Crystal, Space group, Functional, Result
Au₂Bi₂PNCl₂, "R3m, No. 160", rVV10, unit-cell volume (hexagonal axes) 597.7 Å³; number of atoms in the cell 24
cassiterite (SnO₂), -, CHGNet 0.3.0+D3(BJ) (machine-learned potential), unit-cell volume (Z = 2) 74.30 Å³
CoAl, P213, DFT-PBEsol, unit-cell volume (8 atoms) 93.91 Å³
hexagonal MgB₂, -, DFT (LDA), unit-cell volume 27.57 Å³; number of formula units Z 1
Nb₂Pd₉Cu, "P4/mmm, No. 123", DFT (r2SCAN), unit-cell volume 179.4 Å³; number of atoms in the cell 12; volume per atom 14.95 Å³
VSn₃S₃Se₅, "Pm, No. 6", rev-vdW-DF2, unit-cell volume (Z = 1) 290.3 Å³; volume per atom 24.19 Å³
Li2BeGe, F-43m, DFT (LDA), unit-cell volume (Z = 4) 187.1 Å³
InSbO₂, "R3̄m, No. 166", SevenNet-0 (machine-learned potential), "unit-cell volume (hexagonal axes, 12 atoms) 198.9 Å³"
VSn₂TaO₈, "Immm, No. 71", DFT (r2SCAN), unit-cell volume (Z = 4) 557.0 Å³
W₂MoS₆, "Cm, No. 8", SevenNet-l3i5+D3(BJ) (machine-learned potential), unit-cell volume 310.7 Å³; number of formula units Z 2
SrCaMg₄O₆, "C2, No. 5", SevenNet-l3i5+D3(BJ) (machine-learned potential), unit-cell volume (24 atoms) 275.1 Å³
Rb₆SeI₂Br₂, "C2/m, No. 12", r²SCAN+rVV10, unit-cell volume (Z = 2) 1075 Å³